DFT results

DFT-r2SCAN gives H₂SSr₂ (space group P-3m1) an average electron effective mass of 0.64 m_0.